Computed values

Task: estimate the r²SCAN+rVV10 result for C15H17FN2O2 [No. 2].
Answer: energy offset between the first and second valence bands 0.00 eV

Q: What does r²SCAN give for a (01-12)-oriented surface of barium silicofluoride (BaSiF6) [No. 166] (half a plane of F termination above 2 F and BaSi, from the bulk band edges)?
A: The E_vac − E_CBM is 0.35 eV.

Q: What does HSE give for Ra5Ga6O14 [No. 36]?
A: The magnetization M is 0.00 Bohr magnetons per atom.

Q: What does SevenNet-l3i5 (machine-learned potential) give for Cr2Co3Ir3 [No. 69] (under uniaxial strain of +0.75% in the [100] direction)?
A: The atomic volume is 12.4 A^3/atom.

Task: estimate the r²SCAN+rVV10 result for C10H9Cl2NO3 [No. 2].
Answer: average C Bader charge 0.15 e, average H Bader charge 0.07 e, average O Bader charge -0.71 e, average N Bader charge 0.34 e and average Cl Bader charge -0.17 e

Task: estimate the DD-RSH-CAM result for Br at the Se position in RhSbSe [No. 198] (remark: further charges may be stable).
Answer: (+1/0) CTL above the VBM 0.96 eV and donor ionization energy (+1/0) 0.05 eV

Task: estimate the HSE result for NaCaNpBr6 [No. 163].
Answer: theoretical smallest valence-to-conduction band separation at the same k-point 3.76 eV

Q: What does HSEsol give for Pt5SiAs [P4/mmm] (remark: without LO-TO splitting)?
A: The highest Γ-point phonon frequency is 262 1/cm.

Task: estimate the r²SCAN+rVV10 shifted to the HSE06 gap result for Tl2LaCeSe4 [No. 10].
Answer: theoretical absorption onset energy minus bandgap 1.59 eV, direct absorption edge (α = 10 μm⁻¹) 4.24 eV, optical absorption coefficient for vertical transitions at a wavelength of 589 nm 0.00 per μm and ideal solar cell efficiency for a 0.5 μm thick absorber with direct absorption only 6.0 %

Q: What does r²SCAN give for ScPd2Al2 [No. 12]?
A: The modulus of the palladium nuclear quadrupole coupling e²Qq/h is 54.6 MHz, the highest pure quadrupole resonance frequency of palladium is 14.8 MHz, the aluminum electric field gradient (Vzz) is -1.86 ×10²¹ V/m², the quadrupole asymmetry parameter for aluminum is 0.40, the modulus of the aluminum nuclear quadrupole coupling e²Qq/h is 6.58 MHz and the highest pure quadrupole resonance frequency of aluminum is 1.92 MHz.

Q: What does r²SCAN give for RhO(OH) [Pmn21]?
A: The electron density-of-states effective mass is 3.1 m₀, the Nc at 300 K is 1.4e+20 per cm³, the energy separation between the two lowest conduction bands is 0.11 eV, the mh is 2.4 m₀, the density-of-states mass md* for holes is 8.6 m₀ and the Nv at 300 K is 6.3e+20 per cm³.

Q: What does r²SCAN give for Al8CO4N4 [No. 186]?
A: The theoretical density is 3.34 g/cm3, the energy above the convex hull of competing phases is 150 meV/atom, the crystal binding energy relative to isolated atoms is 5.89 eV/atom and the density of states at the Fermi level is 0.04 per eV per atom.

Task: estimate the r²SCAN result for Zn4B2S6O25 [No. 147].
Answer: boron electric field gradient (Vzz) -0.91 ×10²¹ V/m², quadrupole asymmetry parameter for boron 0.00, modulus of the boron nuclear quadrupole coupling e²Qq/h 0.896 MHz, highest pure quadrupole resonance frequency of boron 0.448 MHz, sulfur electric field gradient (Vzz) 2.29 ×10²¹ V/m² and quadrupole asymmetry parameter for sulfur 0.51

Task: estimate the r²SCAN+DMFT at 600 K with a fixed double counting result for Fe6CoSi [No. 123].
Answer: percentage of magnetic-ion-derived states at the poorer edge of the DMFT gap Eg, reported as 0 if Eg is zero or set by a wide band 0.00 % and average long-lived magnetic moment of the Fe atoms from DMFT 1.45 μ_B

Q: What does HSEsol give for PdAu5Ag4 [No. 65]?
A: The density of states within about 0.2 eV of the Fermi energy is 0.212 states/eV per atom.

Q: What does SevenNet-0 (machine-learned potential) give for LaY3Te4O4 [No. 5]?
A: The atomic volume is 21.9 A^3/atom.